First-principles data

At the r2SCAN+U level, Pd₃NiO₆ [Cmmm] shows a net moment of 0.00 μB/formula unit.
According to PBEsol+U, Cu₄AgDy [F4̄3m] (remark: other calculations of this phase find no net moment) has a net moment of 5.17 μB/formula unit.
At the r2SCAN+U level, V₁₆Zn₁₅MgO₄₈ [P1] (remark: the magnetic order is undecided) shows a magnetic moment of 16.0 μB/formula unit.
At the r²SCAN level, Mo₄V₃Ti₄ [C2/m] shows a magnetic moment of 0.00 μB per formula unit.